With r²SCAN, we obtain for monoclinic CaH2P4O12 (space group P2_1/c) an energy above hull of 0.0 meV/atom, a cohesive energy of 5.15 eV/atom and a density of 2.43 g/cm³.
With r²SCAN, we obtain for AgRuCl6 (space group R-3) an energy above hull of 0.0 meV/atom, a cohesive energy of 2.78 eV/atom and a density of 3.75 g/cm³.